DFT results

BaGe4Pd6 [P-6m2] / DFT (r2SCAN) / Im ε_inter at ħω = 3 eV: 12 / Im ε_inter at ħω = 5 eV: 7.4
Mo2S2Sb [P21/m] / DFT (r2SCAN) / Im ε_inter at ħω = 3 eV: 15 / Im ε_inter at ħω = 5 eV: 11
Ag3Ca2Mg [P63/mmc] / DFT (r2SCAN) / Im ε_inter at ħω = 3 eV: 2.0 / Im ε_inter at ħω = 5 eV: 4.6
LaPd9Y2 [P4/mmm] / DFT (r2SCAN) / Im ε_inter at ħω = 0.5 eV: 9.7 / Im ε_inter at ħω = 0.75 eV: 2.5 / Im ε_inter at ħω = 1 eV: 1.2 / Im ε_inter at ħω = 1.25 eV: 1.6 / Im ε_inter at ħω = 1.5 eV: 8.1 / Im ε_inter at ħω = 2 eV: 14
CaAu8Al4 [I4/mmm] / DFT (r2SCAN) / Im ε_inter at ħω = 0.5 eV: 143 / Im ε_inter at ħω = 0.75 eV: 60 / Im ε_inter at ħω = 1 eV: 46 / Im ε_inter at ħω = 1.25 eV: 35 / Im ε_inter at ħω = 1.5 eV: 24 / Im ε_inter at ħω = 2 eV: 13
La2CuGa3 [Fmmm] / DFT (r2SCAN) / Im ε_inter at ħω = 3 eV: 9.4 / Im ε_inter at ħω = 5 eV: 9.2
Ca5Pd4Pt [P4/mmm] / DFT (r2SCAN) / Im ε_inter at ħω = 0.5 eV: 37 / Im ε_inter at ħω = 0.75 eV: 41 / Im ε_inter at ħω = 1 eV: 62 / Im ε_inter at ħω = 1.25 eV: 36 / Im ε_inter at ħω = 1.5 eV: 19 / Im ε_inter at ħω = 2 eV: 8.0
Ca3Ni4As4 [Immm] / DFT (r2SCAN) / Im ε_inter at ħω = 0.5 eV: 38 / Im ε_inter at ħω = 0.75 eV: 22 / Im ε_inter at ħω = 1 eV: 16 / Im ε_inter at ħω = 1.25 eV: 18 / Im ε_inter at ħω = 1.5 eV: 14 / Im ε_inter at ħω = 2 eV: 11
CoSi2Tb [Cmcm] / DFT (r2SCAN) / Im ε_inter at ħω = 0.5 eV: 42 / Im ε_inter at ħω = 0.75 eV: 33 / Im ε_inter at ħω = 1 eV: 21 / Im ε_inter at ħω = 1.25 eV: 16 / Im ε_inter at ħω = 1.5 eV: 14 / Im ε_inter at ħω = 2 eV: 10
SrTe4Zr [Cmcm] / r2SCAN+rVV10 / Im ε_inter at ħω = 0.5 eV: 18 / Im ε_inter at ħω = 0.75 eV: 12 / Im ε_inter at ħω = 1 eV: 9.3 / Im ε_inter at ħω = 1.25 eV: 7.8 / Im ε_inter at ħω = 1.5 eV: 9.2 / Im ε_inter at ħω = 2 eV: 8.6
SnSb [I4mm] / r2SCAN+rVV10 / Im ε_inter at ħω = 3 eV: 18 / Im ε_inter at ħω = 5 eV: 7.2
CaPd3Y2 [P4/mmm] / DFT (r2SCAN) / Im ε_inter at ħω = 3 eV: 5.3 / Im ε_inter at ħω = 5 eV: 8.6